First-principles data

NaInS2 in No. 166 by DFT-r2SCAN -> electronic dielectric constant 5.34, frequency of the lowest-lying optic mode at the zone centre 124 1/cm, top of the phonon spectrum at Γ with the LO–TO correction applied 316 1/cm, mean wavenumber of the polar vibrational modes 186 1/cm
CsCl-type TiZn by DFT-r2SCAN -> atomic volume 15.2 Å^3/atom
Mg5B14 in No. 191 by DFT-PBE -> net magnetic moment μ 0.00 μB per atom
ZrGe3O8 in No. 12 by DFT-PBEsol -> electron effective mass m* 0.31 m0
rock-salt niobium carbide by PET-OMAD, quasi-harmonic to first order, on a structure that the potential relaxed and DFT didn't -> direction-averaged linear CTE at 300 K (MLIP) 8.7 ppm/K, mean linear thermal expansion coefficient from 300 to 1000 K predicted by a machine-learning potential 10.1 ppm/K, average Grüneisen parameter at 300 K from a machine-learning potential 2.46, MLIP-predicted isochoric thermal pressure coefficient at 300 K 6.98 MPa/K, axial thermal expansivity along a at T = 300 K using a machine-learned force field 8.7 ppm/K, αb (300 K, MLIP) 8.7 ppm/K [experiment: linear thermal expansion coefficient 6.6 10⁻⁶/K (fcc (γ)), linear thermal expansion coefficient 6.84 10⁻⁶/K (face-centred cubic)]
CrPu2VO6 in No. 14 by DFT-r2SCAN -> mass per unit volume 9.89 g/cc, E_hull (compound itself excluded from the hull) -4 meV per atom, E_coh per atom 6.22 eV per atom
Bi2AuTe5 in No. 166 by r2SCAN+rVV10 -> atomic volume 30.6 Å^3/atom
Ag2TlSb in No. 187 by PBEsol with the coupling to phonons -> electronic heat capacity coefficient γel 5.75 mJ/(mol K²)
RbAlCl4 in No. 62 by DFT-r2SCAN -> mass per unit volume 2.30 g/cc, E_hull (compound itself excluded from the hull) -113 meV per atom, E_coh per atom 3.64 eV per atom
MoS2 with 10^19 niobium dopant atoms per cubic centimetre, synthesized at 700 °C with the anion share set to 0 by r2SCAN -> log₁₀(p/cm⁻³) 18.46, EA − EV 0.0980 eV, supersaturation of the dopant -0.338 eV
CsNaNi2F6 in Amm2, transition: Néel by r2SCAN+rVV10 fit to orders, mean field -> T_N^MF (total-energy mapping) 406 K
ordered Rb0.6Li0.4I in No. 44 by r2SCAN+rVV10 -> mass per unit volume 4.02 g/cc, E_hull (compound itself excluded from the hull) 17 meV per atom, E_coh per atom 2.87 eV per atom